First-principles data

Within DFT-HSE06, a Si_B center in orthorhombic Mg5(BO3)3F (#62) (Wyckoff 8d, x = 0.07, y = 0.58, z = 0.04) is found to have a (+1/-1) CTL above the VBM of 5.29 eV and a (+1/-1) CTL below the CBM of 1.97 eV.

A Ti_i center in orthorhombic BaTi4O9 (#59) was studied in r²SCAN with HSE06 band edges (remark: further charges may be stable), where its (+4/+3) CTL above the VBM equals 3.21 eV, its (+4/+3) CTL below the CBM equals 1.22 eV, its (+3/+2) CTL above the VBM equals 3.47 eV, its (+3/+2) CTL below the CBM equals 0.96 eV, its (+2/+1) CTL above the VBM equals 3.77 eV and its (+2/+1) CTL below the CBM equals 0.67 eV.

Within r²SCAN with HSE06 band edges, a vanadium interstitial in beta-AgVO3 (#8) is found to have a (+5/+4) CTL above the VBM of 0.73 eV, a (+5/+4) CTL below the CBM of 2.12 eV, a (+4/+3) CTL above the VBM of 0.81 eV, a (+4/+3) CTL below the CBM of 2.04 eV, a (+3/+2) CTL above the VBM of 1.11 eV and a (+3/+2) CTL below the CBM of 1.74 eV.

A Te_i center in cubic ordered Mg0.75Zn0.25Te (#215) was studied in r²SCAN+rVV10 with HSE06 band edges, where its (+2/+1) CTL above the VBM equals 0.06 eV, its (+2/+1) CTL below the CBM equals 2.77 eV, its (+1/0) CTL above the VBM equals 0.37 eV, its (+1/0) CTL below the CBM equals 2.46 eV, its (0/-2) CTL above the VBM equals 2.20 eV and its (0/-2) CTL below the CBM equals 0.62 eV.